Simulation summary

DFT (r2SCAN) run on KZr2Ni2Bi3 (space group P3m1) finished: volume of the conventional unit cell (8 atoms) = 203.6 Å³
r²SCAN+rVV10 run on C16H26Cl2N4O4Pt (space group P-1) finished: volume of the conventional unit cell = 477.0 Å³, number of atoms in the cell = 53, volume per atom = 9.000 Å³
DFT (r2SCAN) run on Mg14ZrAl (space group Amm2) finished: unit cell volume = 701.1 Å³, number of atoms in the cell = 32
DFT-PBE run on CsCl-type CoFe (remark: doubtful: the cells may differ in a second way, such as a distortion that only some of them made, so their differences needn't come from the stated change) finished: volume of the conventional unit cell (Z = 1) = 23.03 Å³, volume per atom = 11.52 Å³
DFT-PBEsol run on L21 Ni2MnGa finished: volume of the unit cell = 186.5 Å³, number of formula units Z = 4
DFT-PBEsol run on tetragonal BaFe2As2 (space group I4/mmm) finished: unit-cell volume (Z = 2) = 189.7 Å³
DFT-PBE run on TaMoN2 (tantalum molybdenum nitride) (space group P-6m2) finished: unit cell volume (8 atoms) = 83.76 Å³
DFT (r2SCAN) run on ScTi intermetallic (space group Amm2) finished: unit cell volume = 418.6 Å³, number of formula units Z = 10
DFT (r2SCAN) run on Y4MgGeSi2 (space group I4/mcm) finished: unit-cell volume (Z = 4) = 745.6 Å³
r²SCAN+D3(BJ) run on Mo2Se3Te (space group Imm2) finished: conventional cell volume = 521.4 Å³, number of formula units Z = 4
r²SCAN+rVV10 run on RbAg2SbTe4 (space group I-42m) finished: unit cell volume = 559.2 Å³, number of atoms in the cell = 16, volume per atom = 34.95 Å³
DFT-PBEsol run on ZrPb3 intermetallic (space group I4/mmm) finished: unit cell volume (8 atoms) = 208.5 Å³
PBE+D3 run on Nb3Se5Cl7 (space group P21/m) finished: unit-cell volume (30 atoms) = 733.5 Å³
DFT (LDA) run on FeCo2In intermetallic (space group P4/mmm) finished: unit cell volume = 49.38 Å³, number of atoms in the cell = 4
DFT (r2SCAN) run on Sc4Ta2In3N3 (scandium tantalum indium nitride) (space group C2/c) finished: unit-cell volume (48 atoms) = 781.9 Å³, volume per atom = 16.29 Å³
PET-OMat-S (machine-learned potential) run on InGa4P2Sb3 (space group R3m) finished: unit cell volume (hexagonal axes) = 822.1 Å³, number of formula units Z = 3
DFT-PBEsol run on La2NiZn intermetallic (space group Amm2) finished: unit cell volume (Z = 2) = 192.6 Å³, volume per atom = 24.08 Å³
DFT-PBEsol run on Y4Ag3In intermetallic (space group P4/mmm) finished: volume of the conventional unit cell = 188.9 Å³, number of formula units Z = 1
DFT (r2SCAN) run on DyRuSi3 (dysprosium ruthenium silicide) (space group I4mm) finished: conventional cell volume = 169.3 Å³, number of formula units Z = 2, volume per atom = 16.93 Å³
DFT (r2SCAN) run on Mg2Hf2ZrH10 (magnesium hafnium zirconium hydride) (space group R-3m) finished: unit cell volume (hexagonal axes, Z = 3) = 393.3 Å³, volume per atom = 8.740 Å³
vdW-DF-cx run on InPCl6 (space group P312) finished: volume of the conventional unit cell (8 atoms) = 202.1 Å³
HISS run on Ti3ZrC3 (titanium zirconium carbide) (space group Cmcm) finished: volume of the conventional unit cell (28 atoms) = 335.4 Å³
DFT-PBEsol run on InAl2AsSb2 (space group Cm) finished: volume of the conventional unit cell (Z = 2) = 343.5 Å³
r²SCAN+D3(BJ) run on rhombohedral Bi2Se3 finished: unit cell volume (hexagonal axes, Z = 3) = 434.9 Å³
r²SCAN+U run on α-MnMoO4-type CrVO4 finished: conventional cell volume (Z = 8) = 564.5 Å³
DFT-PBEsol run on InGaPSb (space group R3m) finished: volume of the conventional unit cell (hexagonal axes) = 324.7 Å³, number of formula units Z = 3
EAM (force field) run on Pd3Au5 (space group P4mm) finished: unit cell volume (Z = 1) = 129.1 Å³
DFT (LDA) run on PbMg2Se2Te (space group P3m1) finished: unit cell volume (Z = 1) = 143.0 Å³
DFT (r2SCAN) run on NaMnFeO5 (space group Cmc21) finished: cell volume V (Z = 4) = 335.7 Å³
SevenNet-0 (machine-learned potential) run on wurtzite InP (space group P63mc) finished: unit cell volume (4 atoms) = 105.4 Å³
DFT (r2SCAN) run on Ti4Zr3VGe4 (space group I-42m) finished: unit cell volume = 422.2 Å³, number of formula units Z = 2
DFT (r2SCAN) run on Ag2ZnSnSTe3 (space group Cm) finished: volume of the conventional unit cell = 473.0 Å³, number of atoms in the cell = 16